Calculated properties

According to r²SCAN, Ir3Si in I4/mcm (300 K) (remark: metallic, and in good metals electrons carry most of the heat; the lattice part leaves out scattering by electrons, so may be too high) has a Wiedemann–Franz electronic thermal conductivity at 300 K of 9.3 W/(m K), an a-axis lattice thermal conductivity of 5.0 W/(m K), a lattice thermal conductivity along the b axis of 5.0 W/(m K) and a lattice thermal conductivity along [001] of 4.9 W/(m K). At the r²SCAN level, Re_Mn in FeMnNi5Pt in Pmmm (1/4 substitution) shows a unit cell dimension a of 3.585 Å, a unit cell dimension b of 5.131 Å, a c-axis length of 5.130 Å, an average distance from the dopant site to its 12 nearest neighbors of 2.553 Å and a relative change in volume per atom of 0.513 %. According to r2SCAN shifted to the HSE06 gap, CsF6GaPd in P312 has a n(E ⊥ c) at 589 nm of 1.49 and an index of refraction for c-polarized light (589 nm) of 1.46. At the r2SCAN+rVV10 level, P42/mnm SnO2(100) on C2/c Nb2O5(001), fit 2 shows an interfacial work of separation of 1.00 J m-2, a minimum atom–atom distance between film and substrate of 1.99 Å and an interfacial dipole of -0.147 eV. According to LDA, Zn_Fe (site 2 of 2) in Fe4Ir7Ni in P-3m1 (25% Zn doping) has a near-Fermi-level density of states (DOS, window half-width ≈ 0.4 eV) of 1.117 states/eV per atom, a spin polarisation in the vicinity of the Fermi level of 6.69 %, a total magnetization of the cell of 6.047 μ_B and a maximum local spin moment of 2.138 μ_B. At the r²SCAN level, Ag3Au2Mg4 in C2/m shows a mean Bader basin volume V_Bader of Mg of 6.1 Å3, a mean Bader basin volume V_Bader of Ag of 24.2 Å3 and a mean Bader basin volume V_Bader of Au of 31.4 Å3. At the r2SCAN+SOC level, valence-band holes in AuFO in R-3 (remark: The holes are so heavy that they may hop rather than move in bands, which the calculation assumes) shows a Seebeck coefficient (1e+18 cm⁻³ doping, 300 K) of 734 uV/K, a Seebeck coefficient (1e+19 cm⁻³ doping, 300 K) of 535 uV/K, a Seebeck coefficient (1e+20 cm⁻³ doping, 300 K) of 338 uV/K and a Seebeck coefficient (1e+21 cm⁻³ doping, 300 K) of 145 uV/K. At the r²SCAN level, La2CoZnC in P4/mmm shows a Zn 3d electron count per atom (filled states) of 9.9, a barycentre of the filled part of the Zn 3d band referenced to the Fermi energy of -7.31 eV, a C 2p electron count per atom (filled states) of 3.3 and a barycentre of the filled part of the C 2p band referenced to the Fermi energy of -3.04 eV.